Simulation summary

When wurtzite-derived Mg2PN3 (010) (top layer N, then Mg2P) is calculated with DFT (r2SCAN), the empty surface states below conduction bottom is 1.32 eV and the tensile surface stress averaged over directions is -1.0 N/m.
When hexagonal Gd3CdAlS7 (10-10) (P63, No. 173) (top layer half a layer of Cd, then S) is calculated with DFT (r2SCAN), the empty surface states below conduction bottom is 0.13 eV and the tensile surface stress averaged over directions is 0.1 N/m.